Computed values

Calculations on the (101) surface of YbNi2B2C in I4/mmm (ending in Ni over B and, on the other side, ending in Yb over Ni) with r2SCAN yield a mean surface excess energy per unit area of 2.33 J m-2 and a mean tensile surface stress averaged over in-plane directions of 0.6 N/m.
Calculations on HoAgPb(101̄2) in P6₃mc (top layer Ag, then Pb and, on the other side, top layer Pb, then Ho₂Ag) with r2SCAN yield a mean surface excess energy per unit area of 1.02 J m-2 and a mean tensile surface stress averaged over in-plane directions of 1.0 N/m.
Calculations on Sr₂PdCuGa₄(001) in Amm2 (top layer Sr, then 2 Ga and Pd and, on the other side, top layer Sr, then 2 Ga) with r2SCAN yield a mean surface excess energy per unit area of 0.72 J m-2 and a mean tensile surface stress averaged over in-plane directions of 0.4 N/m.
Calculations on Ti₂Mo₂C₃(100) in C2/m (top layer TiMo, then 2 C and, on the other side, top layer C, then TiMo) with r2SCAN yield a mean surface excess energy per unit area of 3.39 J m-2 and a mean tensile surface stress averaged over in-plane directions of -0.5 N/m.
Calculations on the (10-11) surface of Sc2MgO in R-3m (ending in Mg over Sc and, on the other side, ending in Sc over O) with r2SCAN yield a mean surface excess energy per unit area of 1.28 J m-2 and a mean tensile surface stress averaged over in-plane directions of 1.0 N/m.
Calculations on Ba₂MgIn₇(001) in P4̄m2 (top layer In, then MgIn and, on the other side, top layer Ba, then In) with r2SCAN yield a mean surface excess energy per unit area of 0.77 J m-2 and a mean tensile surface stress averaged over in-plane directions of 0.1 N/m.
Calculations on Co₅Ge₃(110) in Cmmm (top layer CoGe, then Co and, on the other side, top layer Co, then Ge) with r2SCAN yield a mean surface excess energy per unit area of 1.46 J m-2 and a mean tensile surface stress averaged over in-plane directions of 2.1 N/m.
Calculations on the (001) surface of NbW5 in Cmmm (ending in NbW2 over 3 W and, on the other side, ending in 3 W over NbW2) with r2SCAN yield a mean surface excess energy per unit area of 3.34 J m-2 and a mean tensile surface stress averaged over in-plane directions of 4.5 N/m.
With r2SCAN, we obtain for the (100) surface of Ba2MgTeO6 in Fm-3m (ending in O over 2 Ba and, on the other side, ending in MgTeO4 over O) a mean surface excess energy per unit area of 1.28 J m-2, an E − E_VBM of occupied surface states of 1.07 eV, an energy of the lowest unoccupied surface state below the CBM of 0.98 eV and a mean tensile surface stress averaged over in-plane directions of 1.7 N/m.
Calculations on Cu₂MgSiSeS₃(001) in Cm (top layer half a plane of Cu, then 2 S and, on the other side, top layer half a plane of Cu, then SeS) with r2SCAN yield a mean surface excess energy per unit area of 0.41 J m-2 and a mean tensile surface stress averaged over in-plane directions of -0.1 N/m.
Calculations on TiNiCuIn(100) in F4̄3m (top layer half a plane of NiCu, then TiIn) with r2SCAN yield a mean surface excess energy per unit area of 2.04 J m-2 and a mean tensile surface stress averaged over in-plane directions of 2.0 N/m.
Calculations on ZrCr₂(001) in Cmcm (top layer 3 Cr, then Zr and, on the other side, top layer Zr, then Cr) with r2SCAN yield a mean surface excess energy per unit area of 2.01 J m-2 and a mean tensile surface stress averaged over in-plane directions of -0.6 N/m.